Calculated properties

evGW0 from r²SCAN predicts that Zn8Ge3SiO16 [P2] has a least direct gap by evGW0 of 4.84 eV.